Simulation summary

Compound & Space group & Functional & Result \\
\hline
MnZn$_2$As$_2$ & P$\bar{3}$m1, trigonal & DFT-r2SCAN & volume of the unit cell (5 atoms) 93.05 Å³ \\
NbMo$_3$ & Immm, orthorhombic & PET-OMat-S (machine-learned potential) & volume of the unit cell (Z = 4) 261.7 Å³; volume per atom 16.35 Å³ \\
Ti$_3$NbRu$_2$ & P4/mmm, tetragonal & PET-OMat-S (machine-learned potential) & volume of the unit cell (Z = 1) 93.75 Å³ \\
B1 lithium hydride & - & PBE+D3(BJ) & volume of the unit cell 59.30 Å³; number of formula units Z 4 \\
CH$_3$BrClF & Pnma, orthorhombic & rVV10 & volume of the unit cell (28 atoms) 395.0 Å³ \\
CdFeTeO$_6$ & P4$_2$nm, tetragonal & r²SCAN+U & volume of the unit cell 212.8 Å³; number of formula units Z 2; volume per atom 11.82 Å³ \\
CsMnAs & P4/nmm, tetragonal & r²SCAN+rVV10 & volume of the unit cell (6 atoms) 169.1 Å³; volume per atom 28.18 Å³ \\
Ba5In4Te4S7 & Imm2 & r²SCAN+rVV10 & volume of the unit cell (40 atoms) 1264 Å³ \\